r2SCAN predicts that rhombohedral ZnZr4S8 in R-3m has a nearest-neighbour bond length d(Zr–S) of 2.56 Å and a nearest-neighbour bond length d(Zn–S) of 2.59 Å. r²SCAN+rVV10 gives monoclinic MgSnI4 in C2/m a nearest-neighbour bond length d(Mg–I) of 2.93 Å and a nearest-neighbour bond length d(Sn–I) of 3.15 Å. r2SCAN predicts that tetragonal Co2Ni3Cu in P4/mmm has a nearest-neighbour bond length d(Co–Ni) of 2.44 Å, a closest Cu–Cu contact distance of 2.46 Å and a closest Ni–Ni contact distance of 2.46 Å. r2SCAN gives orthorhombic Mg3CrN4 in Pmn2_1 a nearest-neighbour bond length d(Cr–N) of 1.71 Å and a nearest-neighbour bond length d(Mg–N) of 2.03 Å.